Simulation summary

Calculations on Ca$_{2}$CuSi$_{3}$ in #69 with r2SCAN yield a copper electric field gradient (V$_{zz}$) of 5.32 ×10²¹ V/m², a Cu-site field-gradient asymmetry parameter of 0.02, a magnitude of e²qQ/h at the Cu site of 28.3 MHz and a highest ν$_{NQR}$(Cu) of 14.1 MHz.
Calculations on ScRh$_{2}$Sn in #123 with r2SCAN yield a scandium electric field gradient (V$_{zz}$) of -1.04 ×10²¹ V/m², a Sc-site field-gradient asymmetry parameter of 0.00, a magnitude of e²qQ/h at the Sc site of 5.56 MHz, a highest ν$_{NQR}$(Sc) of 1.19 MHz, a rhodium electric field gradient (V$_{zz}$) of -2.05 ×10²¹ V/m² and a Rh-site field-gradient asymmetry parameter of 0.17.
With r2SCAN, we obtain for Ba$_{6}$Cd$_{2}$In in #69 a cadmium electric field gradient (V$_{zz}$) of -0.22 ×10²¹ V/m², a Cd-site field-gradient asymmetry parameter of 0.36, an indium electric field gradient (V$_{zz}$) of -0.97 ×10²¹ V/m², an In-site field-gradient asymmetry parameter of 0.88, a magnitude of e²qQ/h at the In site of 18.0 MHz and a highest ν$_{NQR}$(In) of 2.81 MHz.
With r2SCAN, we obtain for NaLi2PdF8 in P2/m a sodium electric field gradient (V$_{zz}$) of -1.18 ×10²¹ V/m², a Na-site field-gradient asymmetry parameter of 0.32, a magnitude of e²qQ/h at the Na site of 2.97 MHz, a highest ν$_{NQR}$(Na) of 1.51 MHz, a lithium electric field gradient (V$_{zz}$) of 0.042 ×10²¹ V/m² and a Li-site field-gradient asymmetry parameter of 0.50.
With r2SCAN, we obtain for Sc$_{3}$CoC$_{4}$ in #71 a cobalt electric field gradient (V$_{zz}$) of 1.48 ×10²¹ V/m², a Co-site field-gradient asymmetry parameter of 0.28, a magnitude of e²qQ/h at the Co site of 15.0 MHz, a highest ν$_{NQR}$(Co) of 3.20 MHz, a carbon electric field gradient (V$_{zz}$) of 1.55 ×10²¹ V/m² and a C-site field-gradient asymmetry parameter of 0.76.
Calculations on SrCoAgP in #129 with r2SCAN yield a strontium electric field gradient (V$_{zz}$) of -5.66 ×10²¹ V/m², a Sr-site field-gradient asymmetry parameter of 0.00, a magnitude of e²qQ/h at the Sr site of 41.7 MHz, a highest ν$_{NQR}$(Sr) of 6.95 MHz, a cobalt electric field gradient (V$_{zz}$) of -2.13 ×10²¹ V/m² and a Co-site field-gradient asymmetry parameter of 0.00.
Calculations on C$_{9}$H$_{9}$NO$_{4}$ in #2 with r2SCAN+rVV10 yield a nitrogen electric field gradient (V$_{zz}$) of -2.79 ×10²¹ V/m², a N-site field-gradient asymmetry parameter of 0.14, a magnitude of e²qQ/h at the N site of 1.38 MHz and a highest ν$_{NQR}$(N) of 1.08 MHz.
Calculations on NaTiO(AsO$_{4}$) in #14 with r2SCAN yield a sodium electric field gradient (V$_{zz}$) of 1.24 ×10²¹ V/m², a Na-site field-gradient asymmetry parameter of 0.42, a magnitude of e²qQ/h at the Na site of 3.13 MHz, a highest ν$_{NQR}$(Na) of 1.61 MHz, a titanium electric field gradient (V$_{zz}$) of -9.63 ×10²¹ V/m² and a Ti-site field-gradient asymmetry parameter of 0.18.
With r2SCAN+U+rVV10, we obtain for TlTiVCl$_{6}$ in #15 a thallium electric field gradient (V$_{zz}$) of -6.42 ×10²¹ V/m², a Tl-site field-gradient asymmetry parameter of 0.24, a titanium electric field gradient (V$_{zz}$) of 8.89 ×10²¹ V/m², a Ti-site field-gradient asymmetry parameter of 0.15, a magnitude of e²qQ/h at the Ti site of 53.1 MHz and a highest ν$_{NQR}$(Ti) of 11.4 MHz.
With r2SCAN, we obtain for NaBaB$_{5}$O$_{9}$ in #14 a sodium electric field gradient (V$_{zz}$) of 0.91 ×10²¹ V/m², a Na-site field-gradient asymmetry parameter of 0.29, a magnitude of e²qQ/h at the Na site of 2.28 MHz, a highest ν$_{NQR}$(Na) of 1.16 MHz, a barium electric field gradient (V$_{zz}$) of 11.9 ×10²¹ V/m² and a Ba-site field-gradient asymmetry parameter of 0.84.
Calculations on RbNiPdF$_{6}$ in #5 with r2SCAN+U yield a rubidium electric field gradient (V$_{zz}$) of -6.06 ×10²¹ V/m², a Rb-site field-gradient asymmetry parameter of 0.30, a magnitude of e²qQ/h at the Rb site of 19.5 MHz, a highest ν$_{NQR}$(Rb) of 9.92 MHz, a nickel electric field gradient (V$_{zz}$) of 2.55 ×10²¹ V/m² and a Ni-site field-gradient asymmetry parameter of 0.03.
With r2SCAN, we obtain for Sc6SbP2S3 in C2/m an antimony electric field gradient (V$_{zz}$) of 2.76 ×10²¹ V/m², a Sb-site field-gradient asymmetry parameter of 0.32, a magnitude of e²qQ/h at the Sb site of 36.3 MHz, a highest ν$_{NQR}$(Sb) of 10.7 MHz, a phosphorus electric field gradient (V$_{zz}$) of 0.30 ×10²¹ V/m² and a P-site field-gradient asymmetry parameter of 0.24.
With r2SCAN+rVV10, we obtain for K$_{2}$PdWS$_{4}$ in #70 a sulfur electric field gradient (V$_{zz}$) of -4.21 ×10²¹ V/m², a S-site field-gradient asymmetry parameter of 0.80, a magnitude of e²qQ/h at the S site of 7.06 MHz and a highest ν$_{NQR}$(S) of 3.89 MHz.
With r2SCAN, we obtain for CaMgPt$_{2}$Al$_{2}$ in #164 a calcium electric field gradient (V$_{zz}$) of -1.60 ×10²¹ V/m², a Ca-site field-gradient asymmetry parameter of 0.00, a magnitude of e²qQ/h at the Ca site of 1.58 MHz, a highest ν$_{NQR}$(Ca) of 0.338 MHz, a magnesium electric field gradient (V$_{zz}$) of 0.67 ×10²¹ V/m² and a Mg-site field-gradient asymmetry parameter of 0.00.
With r2SCAN, we obtain for TlV$_{5}$Se$_{8}$ in #8 a thallium electric field gradient (V$_{zz}$) of -7.06 ×10²¹ V/m² and a Tl-site field-gradient asymmetry parameter of 0.54.
With r2SCAN+U, we obtain for CaNiAs$_{2}$O$_{7}$ in #14 a calcium electric field gradient (V$_{zz}$) of 2.75 ×10²¹ V/m², a Ca-site field-gradient asymmetry parameter of 0.53, a magnitude of e²qQ/h at the Ca site of 2.71 MHz, a highest ν$_{NQR}$(Ca) of 0.565 MHz, a nickel electric field gradient (V$_{zz}$) of 7.92 ×10²¹ V/m² and a Ni-site field-gradient asymmetry parameter of 0.05.